{"formula": "rhombohedral S", "sg": "R-3", "experiment": "a = 10.818, c = 4.28 Å (rhombohedral, S6 rings, 298 K, X-ray diffraction)", "xc": "vdW-DF-cx", "lattice parameter a [Å]": 10.543, "unit-cell parameter c [Å]": 4.126}
{"formula": "HgCu2GeTeSe3", "sg": "Cm, no. 8", "xc": "r2SCAN with spin–orbit coupling", "remark": "The undoped crystal's own electrons and holes change the coefficient by 10 μV/K or more up to 10¹⁹ per cm³ at 300 K, up to 10²⁰ at 600 K and up to 10²⁰ at 900 K, and the second set's often at heavier doping and lower temperature too. Those values, of which some even have their sign reversed, hang on the overlap, and on giving electrons and holes the same relaxation time. r2SCAN can close a real gap. HSE06 gives these bands a gap of 0.38 eV", "intrinsic σ/τ at 300 K [×10¹⁸ per Ω m s]": 1.5, "intrinsic σ/τ at 600 K [×10¹⁸ per Ω m s]": 3.6, "intrinsic σ/τ at 900 K [×10¹⁸ per Ω m s]": 6.6}
{"formula": "YCuAs", "sg": "P63/mmc", "xc": "r2SCAN meta-GGA", "(ρλ)_c [10⁻¹⁶ Ω m²]": 21.29}
{"formula": "MoZr2O6", "sg": "P-1, no. 2", "xc": "r2SCAN+U", "remark": "the magnetic order is undecided", "largest local moment [Bohr magnetons]": 1.15, "spontaneous magnetization [T]": 0.23, "ferromagnetic stabilization energy relative to the lowest competing magnetic order [meV per magnetic atom]": 0.0}
{"formula": "ScBiTe3", "sg": "R3m, no. 160", "xc": "r2SCAN meta-GGA", "ΔEf [eV atom⁻¹]": -0.8}
{"formula": "ZnIr3Hf4", "sg": "I4/mmm, no. 139", "xc": "r2SCAN meta-GGA", "spectral extent of optical hyperbolicity [eV]": 0.00, "average interband dielectric loss factor ε″ over the 800–2500 nm band": 33}
{"formula": "CdTlK2Cl5", "sg": "Immm, no. 71", "xc": "r2SCAN+rVV10", "convex hull distance ΔE_hull [meV per atom]": 57, "crystal binding energy relative to isolated atoms [eV atom⁻¹]": 3.08, "density [g/cc]": 3.55, "formation energy with SOC [eV atom⁻¹]": -1.711}
{"formula": "H2SO4", "sg": "C2/c, no. 15", "xc": "rVV10", "remark": "without LO-TO splitting", "ω_max(Γ) [cm-1]": 3070}